Calculated properties

With the study of a defect in DD-RSH-CAM (with r²SCAN+rVV10's lattice and size correction), we obtain for a Cdᵢ center in triclinic Cd₄Te₆O₁₃Cl₆ (P1̄) a DD-RSH-CAM donor transition level below the conduction band minimum of 2.15 eV and a deepest defect level from the nearest band edge (DD-RSH-CAM) of 2.15 eV.
With the study of a defect in DD-RSH-CAM (with r²SCAN+rVV10's lattice and size correction), we obtain for interstitial Be in K3DyAs2S8 (C2/c) (remark: 4f levels left out) a DD-RSH-CAM donor transition level below the conduction band minimum of 1.83 eV, a defect acceptor ionization energy E_A − E_V from DD-RSH-CAM of 2.68 eV and a deepest defect level from the nearest band edge (DD-RSH-CAM) of 1.83 eV.